Simulation summary

1. Mg8WO4(SO4)7 (space group Cmm2): r2SCAN0 cell volume V (96 atoms) 1070 Å³
2. CaNiPN (space group P4/nmm): revTPSS conventional cell volume (8 atoms) 107.3 Å³